## Ag2MnAlS4 (silver manganese aluminum sulfide) (I-4)
r²SCAN results
cell volume (16 atoms): 344.3 Å³
volume per atom: 21.52 Å³

## NbWCN (Amm2)
r2SCAN+SOC results
conventional cell volume (16 atoms): 170.7 Å³

## InScSe2 (indium scandium selenide) (C2/m)
PET-MAD-S 1.6 (machine-learned potential) results
unit cell volume: 208.6 Å³
number of atoms in the cell: 8

## PdSiS4 (P2/m)
DFT-LDA results
unit cell volume (Z = 1): 102.6 Å³

## BaSrHf2O6 (barium strontium hafnium oxide) (I4/mmm)
MACE-MPA-0 (machine-learned potential) results
unit cell volume (20 atoms): 290.8 Å³

## NaCdAs (Pnma)
r²SCAN results
cell volume V: 271.9 Å³
number of formula units Z: 4

## 4H-Ge (P63/mmc)
GGA-PBEsol results
unit cell volume (8 atoms): 182.3 Å³
volume per atom: 22.78 Å³

## TaO2 (P21/c)
r²SCAN results
unit-cell volume (Z = 4): 140.6 Å³

## C14 Be2V (P6_3/mmc)
optPBE-vdW results
volume of the conventional unit cell: 117.2 Å³
number of atoms in the cell: 12

## Cs2KRhF6 (cesium potassium rhodium fluoride) (Fm-3m)
r2SCAN+rVV10 results
conventional cell volume: 725.2 Å³
number of formula units Z: 4

## CaFe2O4 (P21/m)
r2SCAN+U results
conventional cell volume: 171.2 Å³
number of formula units Z: 2

## U2Co3Al intermetallic (P6_3/mmc)
r²SCAN results
unit cell volume: 175.0 Å³
number of formula units Z: 2
volume per atom: 14.58 Å³

## La5Nb2O12 (lanthanum niobium oxide) (C2/m)
r²SCAN results
unit cell volume (Z = 2): 591.5 Å³
volume per atom: 15.57 Å³

## CdC5ONH5Cl2 (C2/c)
r2SCAN+rVV10 results
unit cell volume: 750.0 Å³
number of formula units Z: 4

## Ti2Ru intermetallic (I4/mmm)
r²SCAN results
conventional cell volume (Z = 2): 91.02 Å³
volume per atom: 15.17 Å³

## YInF6 (R-3)
PET-MAD-S 1.6 (machine-learned potential) results
unit cell volume (hexagonal axes): 421.6 Å³
number of formula units Z: 3

## beta-RbCuC2
r²SCAN results
cell volume (4 atoms): 99.48 Å³

## Ba2LaNbO6 (barium lanthanum niobium oxide) (C2/m)
GGA-PBEsol results
conventional cell volume (Z = 2): 316.0 Å³

## SnSi2O6 (C2)
PET-OMat-S (machine-learned potential) results
unit-cell volume (Z = 2): 268.0 Å³

## Zr4CoSi (zirconium cobalt silicide) (I422)
r²SCAN results
unit cell volume (Z = 2): 228.5 Å³
volume per atom: 19.04 Å³

## rock salt lanthanum arsenide
r2SCAN+rVV10 results
cell volume V: 235.9 Å³
number of formula units Z: 4
volume per atom: 29.49 Å³

## Na2Te5 (C2/m)
GGA-PBEsol results
unit cell volume (14 atoms): 452.6 Å³

## L12 CoNi3
r²SCAN results
volume of the unit cell (4 atoms): 42.60 Å³
volume per atom: 10.65 Å³

## Ta2Ir intermetallic (I4/mcm)
PET-OMat-S (machine-learned potential) results
unit-cell volume (12 atoms): 211.8 Å³

## Y2Pd3PtGa4 intermetallic (P-4m2)
r²SCAN results
unit cell volume: 182.3 Å³
number of formula units Z: 1

## Sr2ZrTiO6 (strontium zirconium titanium oxide) (P4/mmm)
GGA-PBE results
cell volume: 133.9 Å³
number of atoms in the cell: 10

## LiRuCl6 (lithium ruthenium chloride) (P-1)
PET-OMat-S (machine-learned potential) results
conventional cell volume (Z = 1): 190.8 Å³
volume per atom: 23.85 Å³

## B2 nickel monoaluminide
B3LYP results
volume of the conventional unit cell (Z = 1): 24.16 Å³

## ferrobustamite (Ca5FeSi6O18)
r2SCAN+U results
cell volume: 385.2 Å³
number of formula units Z: 1
volume per atom: 12.84 Å³

## YNi2B2 (yttrium nickel boride) (Fddd)
HSE results
cell volume V: 486.4 Å³
number of atoms in the cell: 40
volume per atom: 12.16 Å³

## Mg2Zn2S3Te (Cmmm)
AM05 results
volume of the conventional unit cell: 303.3 Å³
number of atoms in the cell: 16

## β-silver iodide (P6_3mc)
HSE results
volume of the conventional unit cell: 145.2 Å³
number of atoms in the cell: 4